## La2O2Te (space group I4/mmm), on the r2SCAN structure
hybrid DFT (HSE06) results
calculated electronic band gap: 2.77 eV

## ScZrTcRu (space group F-43m)
DFT (r2SCAN) results
modulus of rigidity (G): 58 GPa
Young's modulus: 156 GPa

## Ruddlesden-Popper Ba2ZrO4 (space group I4/mmm), [110]–[001] shear strain: +4.5%
hybrid DFT (HSE06) results
mean nearest-neighbor separation: 2.250 Å
longest Ba–neighbour distance in the first coordination sphere: 3.017 Å

## Rb3TlTh2S6 (space group C2/m)
r2SCAN+rVV10 results
average QTAIM charge of Rb: 0.81 e
average QTAIM charge of Tl: 0.55 e
average QTAIM charge of Th: 2.35 e
average QTAIM charge of S: -1.28 e

## KTl2LaCl6 (space group P21/c)
r2SCAN+rVV10 results
principal component of the electric field gradient at the potassium site: 1.05 ×10²¹ V/m²
EFG asymmetry parameter η at the K site: 0.33
size of the K NMR quadrupolar coupling CQ: 1.54 MHz
position of the highest-frequency peak in the potassium NQR spectrum: 0.782 MHz
principal component of the electric field gradient at the thallium site: 4.69 ×10²¹ V/m²
EFG asymmetry parameter η at the Tl site: 0.60

## NiAs-type BaO, missing Ba atom, under the most favorable growth conditions for the defect
r2SCAN with HSE06 band edges results
charge-state 0 formation energy (EF at the VB maximum): 3.10 eV
charge-state -1 formation energy (EF at the VB maximum): 3.36 eV
charge-state -2 formation energy (EF at the VB maximum): 4.08 eV

## SrCuCrS3 (space group P21/m)
DFT-PBEsol results
Hill-averaged shear modulus GH: 35.78 GPa
E_Hill: 90.90 GPa
maximum local spin moment: 2.709 Bohr magnetons
Poisson's ratio (Hill): 0.270

## Sr3ScRhO6 (space group R-3c)
DFT (r2SCAN) results
shortest Rh–O bond length: 2.06 Å
shortest Sc–O bond length: 2.15 Å
shortest Sr–O bond length: 2.47 Å

## BaMg2Zn2 (space group C2/m)
DFT (r2SCAN) results
remark: metallic, and in good metals electrons carry most of the heat
PBEsol Wiedemann-Franz electronic thermal conductivity κel at 300 K: 20 W m⁻¹ K⁻¹
Pugh's ratio B/G: 1.93
longitudinal wave velocity: 3.52 km s⁻¹
transverse elastic wave velocity vt: 1.95 km s⁻¹
average elastic wave velocity vm: 2.17 km s⁻¹
θD: 215 K
minimum lattice thermal conductivity: 0.46 W m⁻¹ K⁻¹

## TiVCu (space group P4/nmm)
DFT (r2SCAN) results
interband contribution to ε2 at 3 eV: 20
interband contribution to ε2 at 5 eV: 8.5

## Sn2AsSe (space group I41/amd), 119Sn Mössbauer spectrum
r2SCAN+rVV10 results
isomer shift (IS) at the Sn site relative to CaSnO3 or SnO2: 3.04 mm/s
Sn quadrupole splitting: 0.81 mm/s
principal component of the electric field gradient at the tin site: -9.34 ×10²¹ V/m²
EFG asymmetry parameter η at the Sn site: 0.53

## Cs2HgO2(101) (space group I4/mmm), Cs termination above O
r2SCAN+rVV10 results
isotropic part of the surface stress tensor (positive for tension): 0.2 N/m

## TiNb2Sn (space group P42/mmc)
DFT-PBEsol results
ΔEf: -0.25 eV/atom

## CaAg5Sn2 (space group Immm)
DFT (r2SCAN) results
CIELAB lightness L*: 82
CIELAB red-green coordinate a*: 0.00
CIE b*: 13
metric chroma C*ab: 13

## Li2Ba2TeO6 (space group R-3m)
DFT (r2SCAN) results
principal component of the electric field gradient at the lithium site: 0.55 ×10²¹ V/m²
EFG asymmetry parameter η at the Li site: 0.00
size of the Li NMR quadrupolar coupling CQ: 0.531 MHz
position of the highest-frequency peak in the lithium NQR spectrum: 0.265 MHz
principal component of the electric field gradient at the barium site: 7.23 ×10²¹ V/m²
EFG asymmetry parameter η at the Ba site: 0.00

## HgSnS3 (space group C2221)
DFT (r2SCAN) results
net spin moment: 0.00 Bohr magnetons per atom

## zircon-type ScVO4 (space group I41/amd), vanadium-on-Sc antisite defect
r2SCAN with HSE06 band edges results
remark: further charges may be stable
(+1/+2) double donor level above the valence band: 1.54 eV
(+1/+2) double donor level below the conduction band: 2.62 eV
(0/+1) donor level above the valence band: 2.25 eV
(0/+1) donor level below the conduction band: 1.91 eV

## MgCu2SnS4 (space group P-42m)
DFT-PBEsol results
ΔEf: -0.63 eV/atom

## SrFe4Cm3O12 (space group Pm)
r2SCAN+U results
volume per atom: 11.8 Å3/atom

## CuGa2AsTe2 (space group I-4m2)
r2SCAN+rVV10 results
E_hull: 17 meV per atom
cohesion energy: 3.39 eV/atom
ρ: 5.82 g/cm3
DFT+SOC formation energy: -0.338 eV/atom

## Mg14ZrCu (space group P-6m2)
DFT (r2SCAN) results
size of the Cu NMR quadrupolar coupling CQ: 4.92 MHz
position of the highest-frequency peak in the copper NQR spectrum: 2.46 MHz

## In2ZrCl6 (space group P-31m), P = 3 GPa
vdW-DF-cx results
calculated electronic band gap: 1.53 eV

## karrooite (MgTi2O5) (space group Cmcm), interstitial O
hybrid DFT (HSE06) results
(+2/+3) triple donor level above the valence band: 0.49 eV
(+2/+3) triple donor level below the conduction band: 4.00 eV
(+1/+2) double donor level above the valence band: 1.07 eV
(+1/+2) double donor level below the conduction band: 3.41 eV
(0/+1) donor level above the valence band: 1.29 eV
(0/+1) donor level below the conduction band: 3.19 eV

## ordered Bi2Se1.5S1.5 (space group Pmc21)
r2SCAN and r2SCAN+rVV10 results
largest ωLO among the polar modes: 280 1/cm